First-principles data

1. ZnBeO2 (space group I-42d): r²SCAN, quasi-harmonic to first order, at constant pressure, with the electrons' part, if any CP (r²SCAN, T = 300 K) 66.8 J/(mol K)
2. monoclinic Ba₃Pd₂Sn₄ (space group C2/m): r2SCAN meta-GGA energy above hull (E_hull) 50 meV per atom, cohesive energy (E_coh) 3.79 eV/atom, N(EF) 0.51 per eV per atom, unrenormalised electronic heat capacity coefficient 10.80 mJ/(mol K²), mass density 6.26 g/cm^3, heat of formation with spin-orbit effects included -0.748 eV/atom
3. AuSn₄ co-doped with Co (2 of 4 Au sites) and Pb (2 of 16 Sn sites): r2SCAN meta-GGA volume change on formation from the elements -3.87 %, formation energy -0.0336 eV/atom, energy relative to competing phases 0.020 eV/atom
4. Bi4VTe7 (space group P-3m1): r²SCAN+rVV10 isochoric heat capacity CV at T = 50 K 176 J/(mol K), isochoric heat capacity CV at T = 100 K 256 J/(mol K), isochoric heat capacity CV at T = 200 K 287 J/(mol K), isochoric heat capacity CV at T = 298 K 294 J/(mol K), isochoric heat capacity CV at T = 600 K 298 J/(mol K), isochoric heat capacity CV at T = 1000 K 299 J/(mol K)